Computed values

compound  space group  case  theory  remark  result  measured
BiCl6KLi2  R-3  -  r²SCAN+rVV10 shifted to the HSE06 gap  -  direct-transition absorption onset at α = 1 × 10⁴ cm⁻¹ 4.84 eV; theoretical absorption onset energy minus bandgap 0.04 eV; direct-transition absorption onset at α = 10 × 10⁴ cm⁻¹ 4.97 eV; direct optical absorption coefficient α at λ = 589 nm 0.00 per μm; theoretical maximum power conversion efficiency of a 0.5 μm thick solar cell from direct absorption 0.0 %  -
Cl5Fr2Li3  C2/m  -  DD-r²SCANH  -  theoretical smallest direct gap 8.081 eV  -
Al15Au3Cu2Y5  I4mm  -  DFT-r2SCAN  -  partial DOS of Y 4d states at EF per eV and Y atom 0.44; partial DOS of Cu 3d states at EF per eV and Cu atom 0.049; partial DOS of Au 5d states at EF per eV and Au atom 0.046; partial DOS of Al 3p states at EF per eV and Al atom 0.17  -
Mo3Se2Te6W  P-6m2  hole carriers  r²SCAN + spin-orbit coupling  The undoped crystal's own electrons and holes change the coefficient by 10 μV/K or more up to 10¹⁹ per cm³ at 600 K and up to 10²⁰ at 900 K, and the second set's often at heavier doping and lower temperature too. Those values, of which some even have their sign reversed, hang on the gap, and on giving electrons and holes the same relaxation time. r2SCAN usually makes a gap too narrow  600 K Seebeck coefficient when doped to 1e+18 carriers per cubic centimeter -51 μV K⁻¹; 600 K Seebeck coefficient when doped to 1e+19 carriers per cubic centimeter 385 μV K⁻¹; 600 K Seebeck coefficient when doped to 1e+20 carriers per cubic centimeter 253 μV K⁻¹; 600 K Seebeck coefficient when doped to 1e+21 carriers per cubic centimeter 107 μV K⁻¹  -
TbNiZn  P-62m  -  DFT-r2SCAN  -  λ_dip (reflectance) 540 nm; R_min at the reflectivity dip 53 %  -
Bi3SbSeTe5  Cm  -  evGW0@r²SCAN  -  theoretical band gap Eg 0.5 eV  -
BCuHg2Se4  I-4  -  mBEEF  -  mean atomic volume 22 Å3/atom  -
ZrNbHgC  P-3m1  -  DFT-r2SCAN  -  electric field gradient (EFG) Vzz at zirconium nuclei 4.59 ×10²¹ V/m²; asymmetry parameter of the electric field gradient at Zr 0.00; abs(CQ) for Zr 19.6 MHz; Zr NQR frequency ν_NQR (highest line) 5.87 MHz; electric field gradient (EFG) Vzz at niobium nuclei 4.54 ×10²¹ V/m²; asymmetry parameter of the electric field gradient at Nb 0.00  -
Cs2PuO2Br4  C2/m  -  r²SCAN+rVV10  -  energy above the hull (EAH) 70 meV per atom; E_coh per atom 3.96 eV per atom; calculated density 4.98 g/cm³; E_form (SOC) -2.116 eV per atom  -
BaGeSnSr  Amm2  -  DFT-HSE06  -  mean atomic volume 34 Å3/atom  -
Sr3SiO5(101)/CdZnTe2(100) [zincblende (110)] heterojunction  -  -  r²SCAN+rVV10 with HSE06 band edges  -  barrier height for holes going from Sr3SiO5 to CdZnTe2 -1.96 eV; barrier height for electrons going from CdZnTe2 to Sr3SiO5 2.12 eV  -
GeMgP2  I-42d  at 1.5 GPa  DD-RSH-CAM  -  theoretical smallest direct gap 2.058 eV  GeMgP2 (sphalerite, F-43m) at ambient pressure: band gap = 2.0 eV